CdZn2S3 in I-4m2 by DFT-PBEsol -> cell volume (Z = 2) 251.5 Å³
SrLaIn<sub>2</sub> in P4/mmm by DFT-r2SCAN -> unit cell volume (4 atoms) 128.4 Å³
BaPtZnGa in R3m by DFT-PBEsol -> cell volume V (hexagonal axes) 287.4 Å³, number of atoms in the cell 12
spinel magnesium cobaltite by r2SCAN+U+rVV10 -> unit-cell volume (56 atoms) 525.3 Å³
InSb<sub>4</sub>Al<sub>2</sub>N<sub>7</sub> in R3m by PET-OMAD-S (machine-learned potential) -> unit cell volume (hexagonal axes) 668.3 Å³, number of formula units Z 3
LiTa<sub>4</sub>Se<sub>8</sub> in C2/m by r2SCAN+rVV10 -> unit cell volume (Z = 4) 1091 Å³
Zn<sub>2</sub>SbTe in Amm2 by rev-vdW-DF2 -> unit cell volume 192.9 Å³, number of formula units Z 2
Heusler Rh<sub>2</sub>CuSn in Fm-3m by optB86b-vdW -> unit-cell volume (Z = 4) 234.9 Å³
Ba2CdAs2 in Cmc21 by DFT-r2SCAN -> cell volume (20 atoms) 657.6 Å³
Mn<sub>2</sub>Fe<sub>4</sub>PdNi<sub>5</sub> in Pmm2 by PET-OMat-S (machine-learned potential) -> volume of the unit cell 144.0 Å³, number of atoms in the cell 12
Hf<sub>2</sub>OsSi<sub>2</sub> in C2/m by PET-OMat-S (machine-learned potential) -> cell volume V (Z = 4) 334.5 Å³
Ta2P3 in P-6m2 by r2SCAN+SOC -> cell volume V (Z = 1) 84.55 Å³
Ni2AlSi in P63/mmc by DFT-r2SCAN -> unit cell volume 95.92 Å³, number of atoms in the cell 8
Ge<sub>2</sub>NbF<sub>9</sub> in P-3c1 by r2SCAN+rVV10 -> cell volume V (Z = 2) 365.3 Å³
CaIrP in P2<sub>1</sub>3 by PET-MAD-S 1.6 (machine-learned potential) -> unit-cell volume (Z = 4) 235.9 Å³, volume per atom 19.66 Å³
hexagonal gallium phosphide by MS2 -> cell volume 82.86 Å³, number of formula units Z 2
SrAuO2 in R-3m by r2SCAN+rVV10 -> unit-cell volume (hexagonal axes) 235.9 Å³, number of atoms in the cell 12
orthorhombic perovskite potassium niobate by r2SCAN+rVV10 -> volume of the unit cell 128.6 Å³, number of formula units Z 2, volume per atom 12.86 Å³
In<sub>2</sub>Al<sub>4</sub>N<sub>5</sub>As in P3m1 by r2SCAN+D4 -> volume of the conventional unit cell 163.5 Å³, number of atoms in the cell 12, volume per atom 13.62 Å³
titanium(IV) carbonate (Ti(CO<sub>3</sub>)<sub>2</sub>) in P-3 by HSEsol -> conventional cell volume 102.5 Å³, number of atoms in the cell 9, volume per atom 11.39 Å³
wurtzite aluminum phosphide by rSCAN -> volume of the conventional unit cell (4 atoms) 81.95 Å³
Pd2Au4In3 in C2/c by DFT-PBEsol -> unit cell volume (36 atoms) 639.2 Å³
InAlO<sub>3</sub> in P6<sub>3</sub>/mmc by DFT-HSE06 -> volume of the unit cell (Z = 2) 108.2 Å³, volume per atom 10.82 Å³
Ti<sub>3</sub>Zn<sub>2</sub>Cd in Cmmm by DFT-HSE06 (remark: doubtful) -> unit cell volume 200.1 Å³, number of atoms in the cell 12, volume per atom 16.68 Å³